First-principles data

Va_La-mediated Sn_La diffusion in hexagonal La2O3 (charge state -2) was studied in DFT-r2SCAN (remark: this method missed its lab check), where its migration barrier in the (0 0 1) plane equals 1.52 eV.
Within DFT-r2SCAN, the neutral point defect Va_Pt (site 2 of 2) in orthorhombic MgScPt4Si2 (Amm2, No. 38) (pure-element reservoirs, 24-atom supercell) is found to have a defect formation enthalpy ΔHf of 2.1 eV.
Within DFT-r2SCAN, hexagonal Zr4SnSiC2 (P-6m2, No. 187) is found to have a normalized first moment of the occupied Si 3p projected density of states about EF of -2.61 eV, a n(C 2p) per atom summed over filled states of 3.3 and a normalized first moment of the occupied C 2p projected density of states about EF of -3.29 eV.
Rb5AuAs2 (P63/mmc) was studied in r2SCAN+rVV10, where its atomic volume equals 37 Å^3/atom.
Within DFT-r2SCAN, the (110) facet of orthorhombic LaRu2RhB2 (Cmmm, No. 65) (terminated by B over RuRh) is found to have an electron work function of 5.3 eV.
tetragonal SrGaN (P4/nmm, No. 129) (uniaxial [100] strain of -2%) was studied in DFT-r2SCAN, where its atomic volume equals 18 Å^3/atom.
tetragonal V2FeNiIr2Al2 (P-4m2, No. 115) was studied in r2SCAN+SOC, where its mL(V) with spins along the c direction equals 0.003 μB and its orbital moment μL of V for spins parallel to the a axis equals -0.004 μB.
DyErGeCl2 (P3m1) was studied in DFT-HSE06 (remark: 4f levels left out), where its computed energy band gap of an isolated layer equals 0.47 eV.
Within r2SCAN+U, orthorhombic Bi12FeO20 (I222, No. 23) is found to have a square root of the a-axis mean-square displacement of O at 298 K of 0.120 Å, a r.m.s. amplitude of vibration of oxygen parallel to the b axis at 298 K of 0.117 Å and an rms thermal displacement of O atoms parallel to c at 298 K of 0.112 Å.
Within DFT-r2SCAN, 3R-CuRhO2 is found to have a magnetization M of 0.0 μB per atom.
Within r2SCAN+rVV10, orthorhombic RbNb4Br11 (Pmma, No. 51) is found to have an elastic modulus c44 of 6.8 GPa, an elastic modulus c55 of 13.0 GPa and an elastic modulus c66 of 28.2 GPa.
Within DFT-r2SCAN, LiCoPO4 (C2/c) is found to have a lattice constant a of 5.446 Å, a unit-cell edge length b of 8.130 Å and a c of 6.178 Å.